Calculated properties

Al2CS [I-42d] was studied in r²SCAN's bands fitted to HSE06's (with spin-orbit coupling), where its energy gap Eg of the band structure used, at the HSE06+SOC level equals 2.51 eV.

Within r²SCAN's bands fitted to HSE06's (with spin-orbit coupling), CsKIn2Sb8 [P2] (temperature: 600, bands: hse06, carriers: electrons, doping: 19) is found to have an energy gap Eg of the band structure used, at the HSE06+SOC level of 1.44 eV.

Within r²SCAN's bands fitted to HSE06's (with spin-orbit coupling), ZnWN2 [P63/mmc] is found to have an energy gap Eg of the band structure used, at the HSE06+SOC level of 0.95 eV.

Within r²SCAN's bands fitted to HSE06's (with spin-orbit coupling), Ag2Te17 [C2] (temperature: 600, bands: hse06, carriers: electrons, doping: 19) is found to have an energy gap Eg of the band structure used, at the HSE06+SOC level of 0.71 eV.

Pd3SnO8 [P2] was studied in r²SCAN's bands fitted to HSE06's (with spin-orbit coupling), where its energy gap Eg of the band structure used, at the HSE06+SOC level equals 1.50 eV.

Ca4SbBr5 [C2/m] was studied in r²SCAN's bands fitted to HSE06's (with spin-orbit coupling), where its energy gap Eg of the band structure used, at the HSE06+SOC level equals 1.97 eV.

CdAlSbSe [Pmn2_1] (temperature: 600, bands: hse06, carriers: holes, doping: 19) was studied in r²SCAN's bands fitted to HSE06's (with spin-orbit coupling), where its energy gap Eg of the band structure used, at the HSE06+SOC level equals 1.41 eV.